DFT results

With r2SCAN+rVV10, we obtain for Ta₄AgSe₂ (P-4m2) a total spin moment of 0.00 μB/formula unit. With r2SCAN, we obtain for MnCr₂SnO₆ (R3) a total spin moment of 1.0 μB/formula unit. With r2SCAN, we obtain for K2BeSiS4 (C2/c) a total spin moment of 0.00 μB/formula unit. With r2SCAN+rVV10, we obtain for ZrTaS (P4/nmm) a total spin moment of 0.00 μB/formula unit. With vdW-DF2, we obtain for Cd₃MnS₃Se (P4/mmm) (remark: not the ground state) a total spin moment of 4.92 μB/formula unit. With PBEsol, we obtain for NiFe (R-3m) a total spin moment of 3.15 μB/formula unit. With revPBE+D3, we obtain for MnNb2O6 (Pbcn) (remark: D3 may have made this false; in its own antiferromagnetic order) a total spin moment of 0.00 μB/formula unit. Calculations on Sr₁₆AlGe₇O₃₂ (P1) with r2SCANh (remark: the magnetic order is undecided) yield a total spin moment of 1.00 μB/formula unit. Calculations on VZrSSe₃ (P3m1) with LDA (remark: another spin order may be lower) yield a total spin moment of 1.07 μB/formula unit. With PBEsol, we obtain for Rh₂Cu (P-3m1) a total spin moment of 0.00 μB/formula unit. Calculations on BaSrSi₄ (P-3m1) with r2SCAN yield a total spin moment of 0.00 μB/formula unit. Calculations on PrNi₂In (Pmma) with PBEsol (remark: another spin order may be lower) yield a total spin moment of 2.01 μB/formula unit. With PBEsol+SOC, we obtain for NdCo₂B₂ (I4/mmm) (remark: other calculations of this phase find no net moment) a total spin moment of 3.12 μB/formula unit. With r2SCAN, we obtain for Ca₂Co₁₇ (R-3m) a total spin moment of 30.18 μB/formula unit. With PBEsol, we obtain for Fe₄CoIn₂ (R-3m) a total spin moment of 10.1 μB/formula unit. Calculations on Fe₇Ga₄Al₂₀ (Pm-3) with PBEsol yield a total spin moment of 0.00 μB/formula unit. With RPBE, we obtain for VWSb2 (P-3m1) (remark: another spin order may be lower) a total spin moment of 0.78 μB/formula unit. Calculations on KLuO₂ (R-3m) with r2SCAN+rVV10 yield a total spin moment of 0.00 μB/formula unit. Calculations on RuOsIr₄Zn₂Ga₄Ge₄ (Pnn2) with r2SCAN yield a total spin moment of 0.00 μB/formula unit. Calculations on Sr₂RhZrO₆ (C2/m) with r2SCAN yield a total spin moment of 1.0 μB/formula unit. Calculations on RbCu₂PSe₄ (P3₁21) with r2SCAN yield a total spin moment of 0.00 μB/formula unit. Calculations on Fe₃Pd (Immm) with PBEsol (remark: another spin order may be lower) yield a total spin moment of 8.42 μB/formula unit. Calculations on HfBeB₂ (Pnma) with r2SCAN yield a total spin moment of 0.00 μB/formula unit. With PBE, we obtain for MnCoNiSb (F-43m) a total spin moment of 4.6 μB/formula unit.